First-principles data

| compound | space group | case | functional | κ-weighted median phonon group velocity for transport along the most conductive direction [km s⁻¹] | median relaxation time τ of the heat carriers in the direction of maximum thermal conductivity [ps] |
|---|---|---|---|---|---|
| Sr3Pt2O6 | C2/c | at 300 K | r²SCAN | 1.8 | 9.6 |